DFT results

Within isotropic Eliashberg theory in r2SCAN, Y8InSe4 (yttrium indium selenide) [#87] is found to have an isotropic Eliashberg T_c of 0.0 K.